Computed values

At the GGA-PBEsol level, YScAs₂ (space group P4/mmm) shows a unit cell volume of 87.78 Å³ and a number of formula units Z of 1. At the r2SCAN+rVV10 level, C₉H₁₀N₄O₄ (space group P1̄) shows a unit-cell volume of 496.8 Å³, a number of atoms in the cell of 54 and a volume per atom of 9.200 Å³. According to r2SCAN+rVV10, Ba₂SiSe₅ (space group Cm) has a unit-cell volume (16 atoms) of 484.3 Å³. At the r2SCAN0 level, Zn₂P₂S₆ (space group C2/m) shows a unit cell volume of 413.4 Å³ and a number of formula units Z of 2. According to GGA-PBEsol, La₄TiPS₂ (space group P2/m) has a unit cell volume (Z = 1) of 210.6 Å³. According to mBEEF, Ca₂Au₃As₄ (space group P4mm) has a unit-cell volume of 190.5 Å³, a number of atoms in the cell of 9 and a volume per atom of 21.17 Å³. According to r2SCAN+rVV10, Hg₂UO₄ (space group R3̄m) has a volume of the unit cell (hexagonal axes, Z = 3) of 335.6 Å³. At the r2SCAN+D3(BJ) level, ordered In₀.₅Ga₀.₅P₀.₂₅Sb₀.₇₅ (space group Amm2) shows a cell volume V (16 atoms) of 465.9 Å³. At the SevenNet-l3i5 (machine-learned potential) level, ScPOTeSe2 (space group P1) shows a unit-cell volume (Z = 1) of 166.1 Å³ and a volume per atom of 27.68 Å³. According to PET-MAD-S 1.6 (machine-learned potential), ordered InP₀.₅As₀.₅ (space group P3m1) has a volume of the unit cell of 108.2 Å³, a number of atoms in the cell of 4 and a volume per atom of 27.04 Å³. At the r2SCAN+rVV10 level, Ca₂N (space group R3̄m) shows a unit cell volume (hexagonal axes) of 213.1 Å³ and a number of atoms in the cell of 9. According to GGA-PBEsol, InGaAlAs₃ (space group Imm2) has a volume of the conventional unit cell (12 atoms) of 294.1 Å³. According to MACE-MPA-0 (machine-learned potential), Ir₂ZnGa (space group P4/mmm) has a cell volume V of 55.90 Å³ and a number of atoms in the cell of 4. At the MACE-MPA-0 (machine-learned potential) level, Co2ZrTi2 (space group I4/mmm) (remark: doubtful: it relaxed to a cell whose proportions differ from the given one's by over 8%) shows a conventional cell volume (Z = 2) of 157.8 Å³. At the GGA-PBEsol level, RhGe (space group Pnma) shows a unit-cell volume of 118.5 Å³, a number of formula units Z of 4 and a volume per atom of 14.81 Å³. According to r2SCAN-L, ilmenite-type ZnSnO3 (space group R-3) has a unit cell volume (hexagonal axes, Z = 6) of 347.3 Å³ and a volume per atom of 11.58 Å³. According to GGA-PBEsol, LuGaSe₂ (space group Pm) has a unit cell volume (Z = 1) of 82.25 Å³. According to GGA-PBEsol, VRuRhPt (space group Pmmm) has a unit cell volume (Z = 1) of 54.19 Å³. According to OFR2, RuIr₂Si₂ (space group P3̄m1) has a conventional cell volume of 69.85 Å³, a number of atoms in the cell of 5 and a volume per atom of 13.97 Å³. At the GGA-PBE level, rock-salt ZrN shows a unit-cell volume (8 atoms) of 96.97 Å³. According to r²SCAN, rock-salt BaTe (space group Fm-3m) has a cell volume V of 352.4 Å³ and a number of formula units Z of 4. At the rev-vdW-DF2 level, ScNi₆AsP₃ (space group P6̄m2) shows a volume of the unit cell of 136.4 Å³, a number of formula units Z of 1 and a volume per atom of 12.40 Å³. At the r²SCAN level, HfZrTi2N4 (space group P4mm) shows a cell volume of 86.47 Å³ and a number of formula units Z of 1. According to r²SCAN, SrRh₂Al₂ (space group P4/nmm) has a volume of the unit cell of 190.3 Å³ and a number of atoms in the cell of 10.